{"formula": "Bi4Ge3O12", "sg": "I-43d", "case": "interstitial Ge", "xc": "r2SCAN with HSE06 band edges", "(3−/2−) CTL above the VBM [eV]": 4.02, "(3−/2−) CTL below the CBM [eV]": 0.94, "(4−/3−) CTL above the VBM [eV]": 4.27}
{"formula": "scheelite-type potassium pertechnetate", "case": "fluorine substituting for oxygen (FO)", "xc": "HSE06 hybrid DFT", "(0/+) CTL above the VBM [eV]": 2.88, "(0/+) CTL below the CBM [eV]": 1.89}
{"formula": "a-Si40N40O20 (at.%)", "case": "tungsten substituting for silicon (WSi), average over sites", "xc": "r2SCAN meta-GGA", "remark": "the same calculation in HSE06 failed its lab check in oxides; a learned potential made the glass", "(+/2+) CTL above the VBM [eV]": -0.02, "(0/+) CTL above the VBM [eV]": 1.28, "(−/0) CTL above the VBM [eV]": 2.43}
{"formula": "cubic Y2O3", "sg": "Ia-3", "case": "Ca on Y's site next to Ge on Y's site", "xc": "HSE06 hybrid DFT", "remark": "some electrons of Ca_Y–Ge_Y(-3) may be the host's own", "(3−/2−) CTL above the VBM [eV]": 5.33, "(3−/2−) CTL below the CBM [eV]": 0.33}
{"formula": "Ca3TeO6", "sg": "P21/c", "case": "Cl on O's site, site 4e at 0.26 0.73 0.43", "xc": "HSE06 hybrid DFT", "(0/+) CTL above the VBM [eV]": 3.92, "(0/+) CTL below the CBM [eV]": 1.53, "(−/0) CTL above the VBM [eV]": 3.98, "(−/0) CTL below the CBM [eV]": 1.47}
{"formula": "orthorhombic Y3O4Br", "sg": "Cmcm", "case": "carbon substituting for oxygen (CO), Wyck. 8f, x/a = 0, y/b = 0.27, z/c = 0.09", "xc": "HSE06 hybrid DFT", "remark": "further charges may be stable", "(0/+) CTL above the VBM [eV]": 3.30, "(0/+) CTL below the CBM [eV]": 2.47, "(−/0) CTL above the VBM [eV]": 3.43, "(−/0) CTL below the CBM [eV]": 2.35, "(2−/−) CTL above the VBM [eV]": 4.15, "(2−/−) CTL below the CBM [eV]": 1.63}
{"formula": "zinc(II) selenide", "case": "aluminum substituting for zinc complexed with a selenium vacancy (AlZn–VSe)", "xc": "r2SCAN meta-GGA", "remark": "the host may rearrange around Al_Zn–v_Se(-1)", "(−/+) CTL above the VBM [eV]": 1.54}
{"formula": "monoclinic calcium magnesium tungstate", "sg": "P21/c", "case": "antisite tungsten on the magnesium sublattice (WMg)", "xc": "HSE06 hybrid DFT", "(0/+) CTL above the VBM [eV]": 4.48, "(0/+) CTL below the CBM [eV]": 0.37, "(−/0) CTL above the VBM [eV]": 4.62, "(−/0) CTL below the CBM [eV]": 0.23}
{"formula": "orthorhombic InAsS3", "sg": "Cmc21", "case": "antisite sulfur on the indium sublattice (SIn)", "xc": "DD-RSH-CAM", "remark": "further charges may be stable", "(0/+) CTL above the VBM [eV]": 1.55, "(0/+) CTL below the CBM [eV]": 0.00}
{"formula": "Sr2TeF2", "sg": "I4/mmm", "case": "interstitial F", "xc": "r2SCAN with HSE06 band edges", "(−/0) CTL above the VBM [eV]": 0.75, "(−/0) CTL below the CBM [eV]": 2.37}
{"formula": "ferroelectric orthorhombic zirconium oxide", "case": "tantalum substituting for zirconium (TaZr)", "xc": "HSE06 hybrid DFT", "(0/+) CTL above the VBM [eV]": 4.64, "(0/+) CTL below the CBM [eV]": 0.87, "(−/0) CTL above the VBM [eV]": 4.97, "(−/0) CTL below the CBM [eV]": 0.53}
{"formula": "zinc-blende GeSi", "sg": "F-43m", "case": "ruthenium substituting for germanium (RuGe)", "xc": "r2SCAN with HSE06 band edges", "remark": "further charges may be stable", "(−/0) CTL above the VBM [eV]": 0.83, "(−/0) CTL below the CBM [eV]": 0.27}
{"formula": "Ca2Bi2O5", "sg": "P21/c", "case": "O vacancy, site 4e at 0.31 0.68 0.94", "xc": "DD-RSH-CAM", "remark": "further charges may be stable; By its imaginary polar vibration the perfect crystal would distort at 0 K, and these numbers are for the undistorted form", "(0/2+) CTL above the VBM [eV]": 2.51, "(0/2+) CTL below the CBM [eV]": 1.03}
{"formula": "triclinic CaHfTi2O7", "sg": "P-1", "case": "nitrogen substituting for oxygen (NO), Wyckoff 2i, at 0.07 0.22 0.79 in direct coordinates", "xc": "HSE06 hybrid DFT", "remark": "further charges may be stable", "(+/3+) CTL above the VBM [eV]": 1.96, "(+/3+) CTL below the CBM [eV]": 2.67, "(−/+) CTL above the VBM [eV]": 2.10, "(−/+) CTL below the CBM [eV]": 2.53}
{"formula": "gallium(III) nitride", "case": "scandium substituting for gallium complexed with a nitrogen vacancy (ScGa–VN)", "xc": "HSE06 hybrid DFT", "(−/0) CTL above the VBM [eV]": 3.10, "(−/0) CTL below the CBM [eV]": 0.10}
{"formula": "orthorhombic HgZn2S3", "sg": "Fdd2", "case": "lithium substituting for mercury (LiHg)", "xc": "DD-RSH-CAM", "(−/+) CTL above the VBM [eV]": 0.53, "(−/+) CTL below the CBM [eV]": 2.07}